{"compound": "Na10Ni7Al12O36", "space_group": "No. 12", "method": "HSE06 hybrid DFT", "unit cell volume (Z = 2) [Å³]": 1305}